Ta2BSe2 (R-3m, No. 166) | r2SCAN+rVV10 | energy above hull 13 meV/atom | cohesive energy 6.59 eV/atom | states at Fermi level 0.30 per eV per atom | unenhanced Sommerfeld coefficient 3.55 mJ/(mol K²) | density 9.90 g/cm³ | formation energy with spin-orbit coupling -0.909 eV/atom
TiNbPt2 (Cmmm, No. 65) | r2SCAN | energy above hull 31 meV/atom | cohesive energy 6.45 eV/atom | states at Fermi level 0.58 per eV per atom | unenhanced Sommerfeld coefficient 5.44 mJ/(mol K²) | density 13.97 g/cm³ | formation energy with spin-orbit coupling -0.820 eV/atom
Y5In2Ga (Pbam, No. 55) | r2SCAN | energy above hull 41 meV/atom | cohesive energy 4.07 eV/atom | states at Fermi level 0.67 per eV per atom | unenhanced Sommerfeld coefficient 12.56 mJ/(mol K²) | density 5.59 g/cm³
Sc6P2Te3Se (C2/m, No. 12) | r2SCAN | energy above hull 27 meV/atom | cohesive energy 4.94 eV/atom | states at Fermi level 0.40 per eV per atom | unenhanced Sommerfeld coefficient 11.3 mJ/(mol K²) | density 4.94 g/cm³ | formation energy with spin-orbit coupling -1.582 eV/atom
Ta4NiAl (P4/mcc) | r2SCAN | energy above hull 46 meV/atom | cohesive energy 6.91 eV/atom | states at Fermi level 0.70 per eV per atom | unenhanced Sommerfeld coefficient 9.84 mJ/(mol K²) | density 13.7 g/cm³ | formation energy with spin-orbit coupling -0.240 eV/atom
V5Mn4Fe (P4/mmm, No. 123) | r2SCAN | energy above hull 6 meV/atom | cohesive energy 4.29 eV/atom | states at Fermi level 0.60 per eV per atom | unenhanced Sommerfeld coefficient 14.3 mJ/(mol K²) | density 6.64 g/cm³
Ba3Pd8Au (R3m, No. 160) | r2SCAN | energy above hull 83 meV/atom | cohesive energy 4.00 eV/atom | states at Fermi level 0.62 per eV per atom | unenhanced Sommerfeld coefficient 17.5 mJ/(mol K²) | density 9.82 g/cm³ | formation energy with spin-orbit coupling -0.466 eV/atom
V4Mn2Al3C3 (C2/c, No. 15) | r2SCAN | energy above hull 74 meV/atom | cohesive energy 5.34 eV/atom | states at Fermi level 0.33 per eV per atom | unenhanced Sommerfeld coefficient 9.4 mJ/(mol K²) | density 5.08 g/cm³
Sr6Au3Zn (P21/m) | r2SCAN | energy above hull 62 meV/atom | cohesive energy 2.75 eV/atom | states at Fermi level 0.66 per eV per atom | unenhanced Sommerfeld coefficient 15.5 mJ/(mol K²) | density 5.51 g/cm³ | formation energy with spin-orbit coupling -0.504 eV/atom
Hf4AlC2Sb (P-6m2, No. 187) | r2SCAN | energy above hull 44 meV/atom | cohesive energy 6.64 eV/atom | states at Fermi level 0.28 per eV per atom | unenhanced Sommerfeld coefficient 5.36 mJ/(mol K²) | density 10.88 g/cm³ | formation energy with spin-orbit coupling -0.788 eV/atom
CaMg14Ti (Pm, No. 6) | r2SCAN | energy above hull 86 meV/atom | cohesive energy 1.86 eV/atom | states at Fermi level 0.39 per eV per atom | unenhanced Sommerfeld coefficient 14.9 mJ/(mol K²) | density 1.91 g/cm³
Ti3VS6 (P-31c) | r2SCAN | energy above hull 0.0 meV/atom | cohesive energy 5.21 eV/atom | states at Fermi level 0.48 per eV per atom | unenhanced Sommerfeld coefficient 11.3 mJ/(mol K²) | density 3.62 g/cm³ [experiment: V0.3333TiS2 (alloy): Sommerfeld coefficient 50 mJ/(mol K²)]
VNi6Ir (Amm2, No. 38) | r2SCAN | energy above hull 37 meV/atom | cohesive energy 5.09 eV/atom | states at Fermi level 0.94 per eV per atom | unenhanced Sommerfeld coefficient 17.60 mJ/(mol K²) | density 10.94 g/cm³ | formation energy with spin-orbit coupling -0.131 eV/atom
GaAl (C2/m, No. 12) | r2SCAN | energy above hull 92 meV/atom | cohesive energy 3.12 eV/atom | states at Fermi level 0.39 per eV per atom | unenhanced Sommerfeld coefficient 1.82 mJ/(mol K²) | density 4.85 g/cm³
Li2Ca3Al (P-3m1, No. 164) | r2SCAN | energy above hull 16 meV/atom | cohesive energy 2.27 eV/atom | states at Fermi level 0.60 per eV per atom | unenhanced Sommerfeld coefficient 8.52 mJ/(mol K²) | density 1.54 g/cm³
CePt2B (P6222) | r2SCAN | energy above hull 0.0 meV/atom | cohesive energy 6.37 eV/atom | states at Fermi level 0.36 per eV per atom | unenhanced Sommerfeld coefficient 3.36 mJ/(mol K²) | density 12.99 g/cm³